## zircon-type VLuO4 (I4_1/amd)
r²SCAN results
atomization energy per atom: 6.61 eV atom⁻¹

## scacchite (MnCl2)
r²SCAN results
atomization energy per atom: 3.55 eV atom⁻¹
observed: cohesive energy = 3.5 eV per atom (heats of formation)

## cubic elpasolite MnKCs2F6
r²SCAN+rVV10 results
atomization energy per atom: 4.22 eV atom⁻¹